DFT results

| crystal | symmetry | case | functional | remark | result |
|---|---|---|---|---|---|
| La6Ir2Se3S | C2/m | - | r2SCAN+rVV10 | - | EFG tensor eigenvalue Vzz for S -0.60 ×10²¹ V/m²; quadrupole asymmetry parameter for sulfur 0.96; magnitude of e²qQ/h at the S site 1.00 MHz; highest nuclear quadrupole resonance frequency of sulfur 0.574 MHz |
| TaV3Se8 | P-6m2 | - | r2SCAN+rVV10 | metallic, and in good metals electrons carry most of the heat | Pugh ratio (K/G) 1.70; speed of sound (longitudinal) 3.49 km s⁻¹; transverse sound velocity 2.01 km s⁻¹; average sound velocity 2.23 km s⁻¹; Debye temperature TD 241 K; minimum lattice thermal conductivity 0.55 W/m-K |
| C24H24N2O8 | P-1 | - | r2SCAN+rVV10 | - | EFG tensor eigenvalue Vzz for N 2.62 ×10²¹ V/m²; quadrupole asymmetry parameter for nitrogen 0.35; magnitude of e²qQ/h at the N site 1.30 MHz; highest nuclear quadrupole resonance frequency of nitrogen 1.09 MHz |
| Ru on AlGaAs2(110) | - | - | r2SCAN with HSE06 band edges | this method failed a lab check: a barrier's change between two contacts on one III–V crystal; this method failed a lab check: a barrier's change between two nitrides or other such compounds on Si or Ge | electron Schottky barrier 0.577 eV; hole Schottky barrier 1.16 eV |
| C11H5F4NO | P-1 | - | r2SCAN+rVV10 | - | occupation n_2p per C atom 2.5; centre of gravity of the occupied C 2p states with respect to the top of the valence band -5.47 eV; occupation n_1s per H atom 0.6; centre of gravity of the occupied H 1s states with respect to the top of the valence band -6.66 eV; occupation n_2p per O atom 4.7; centre of gravity of the occupied O 2p states with respect to the top of the valence band -3.30 eV |
| Mg2CdZnSe4 | I-42m | fluorine replacing selenium | HSE06 | - | charge-state transition level (+1/−1) referenced to the VBM 2.33 eV; charge-state transition level (+1/−1) under the CBM 0.38 eV |
| YGaS3 | Ama2 | Mg on Y's site | HSE06 | - | charge-state transition level (+1/−1) referenced to the VBM 0.54 eV; charge-state transition level (+1/−1) under the CBM 2.31 eV |
| Cs2PtSe2 | Immm | - | r2SCAN+rVV10 | - | elastic modulus c44 14.2 GPa; elastic modulus c55 3.9 GPa; elastic modulus c66 26.9 GPa |